Computed values

tetragonal NbCo₂Ir (P4/mmm)
functional: r2SCAN
interband ε2 (0.5 eV): 34
interband ε2 (0.75 eV): 23
interband ε2 (1 eV): 29
interband ε2 (1.25 eV): 31
interband ε2 (1.5 eV): 37
interband ε2 (2 eV): 50

Sr6Mn3FeO14 (Amm2)
functional: r2SCAN+U
site moments (Fe): 3.45 μB

junction between AlGaN (Al fraction 0.375) and AlGaN (Al fraction 0.25), strained to Al₀.₈₇₅Ga₀.₁₂₅N (0001)
functional: HSE06 + spin-orbit coupling
electron barrier from the first layer into the second: -0.158 eV
calculated first layer's gap: 4.119 eV
calculated second layer's gap: 3.846 eV

rhombohedral Zn₂Ga₆Al (R3)
functional: r2SCAN
volume: 17.8 Å³/atom

orthorhombic Lu₃TaO₇ (Pnma)
functional: r2SCAN
field gradient Vzz (Ta): 20.6 ×10²¹ V/m²
field gradient's asymmetry (Ta): 0.30
quadrupole coupling size (Ta): 1579 MHz
highest NQR line (Ta): 335 MHz

cubic Ca₄Al₆O₁₃ (I4̄3m), at 300 kelvin
functional: r2SCAN
isotopically pure lattice thermal conductivity: 6.8 W/(m K)
isochoric heat capacity: 1.95 MJ/(m³ K)
heat capacity weighted anharmonic linewidth percent of frequency: 1.5
cubic forces at classical thermal displacements percent of harmonic: 14

C14H10N2O6V (P-1)
functional: r2SCAN+rVV10
electron mass (at 10° from [1−10]): 5.2 m_e
electron mass (at 22° from [11−1]): 7.9 m_e
electron mass (at 5° from [111]): 48 m_e

NdMg₂(110) deposited on copper(111), lattice match 3
functional: r2SCAN+rVV10
work of separation: 2.46 J/m²
shortest distance across: 2.57 Å
contact potential: -1.71 eV

orthorhombic PbZrO₃ (Amm2), ε_[001] = +1.5%, uniaxial
functional: CHGNet 0.3.0+D3(BJ) (machine-learned potential)
energy relative to the unstrained cell: 0.940 meV/atom
uniaxial stress, positive in tension: 1.383 GPa

monoclinic K₃MnN₃ (C2/m)
functional: HSE06
calculated band gap: 2.36 eV

tetragonal Sr₂BeGe₂O₇ (P4̄2₁m)
functional: r2SCAN
mean electron effective mass: 0.45 m_e

monoclinic Cu₂MgSiSe₃S (Cm), substitutional Co on the Mg site (CoMg)
functional: r2SCAN with HSE06 band edges
emission width at 300 K (hole capture at charge -1): 0.24 eV